Calculated properties

BiTaO4 (I41/a), holes / HSE06 + SOC / Seebeck coefficient α for a doping density of 1e+18/cm³ at 900 K 783 μV/K / Seebeck coefficient α for a doping density of 1e+19/cm³ at 900 K 585 μV/K / Seebeck coefficient α for a doping density of 1e+20/cm³ at 900 K 387 μV/K / Seebeck coefficient α for a doping density of 1e+21/cm³ at 900 K 192 μV/K
TiZn3 (P4/mmm) / HSE06 / ΔEf -0.14 eV/atom
Li2CaMgBr5Cl (P1) / r2SCAN / ΔEf -2.03 eV/atom
Ba4Te3Se (Cmmm) / r²SCAN+rVV10 / F_vib including zero-point energy at 50 K 14 meV per atom / F_vib including zero-point energy at 100 K 6 meV per atom / F_vib including zero-point energy at 200 K -27 meV per atom / F_vib including zero-point energy at 298 K -72 meV per atom / F_vib including zero-point energy at 600 K -255 meV per atom / F_vib including zero-point energy at 1000 K -557 meV per atom
CaMg14Ti (Pm) / r2SCAN / magnetization M 0.00 μ_B/atom
WC-type tungsten mononitride, +4.5% shear strain between [0001] and [1-100] / r2SCAN / average nearest-neighbor distance 2.146 Å / distance from tungsten to the closest atom in its first coordination shell 2.146 Å / distance from tungsten to the furthest atom in its first coordination sphere 2.245 Å
C26H24N6O4 (P-1) / r²SCAN+rVV10 / VB1–VB2 splitting 0.02 eV
ordered Mg0.125Cd0.875O (P3m1) / HSE06 / calculated energy gap 1.46 eV
NaIn3P2Te2 (P-4m2), -2% biaxial strain in the (001) plane / r2SCAN / ΔE vs. the undeformed cell 5.067 meV per atom / mean in-plane stress (negative in compression) -1.327 GPa
Pb3O(OH)2I2 (C2/m) / r2SCAN / calculated energy gap 2.70 eV
Ba3In2Bi4 (C2/m) / r2SCAN / distance from indium to the closest atom in its first coordination shell 2.972 Å / distance from indium to the furthest atom in its first coordination sphere 3.096 Å
YFeNi4 (Cmmm) / r2SCAN / V/N 13.6 A^3/atom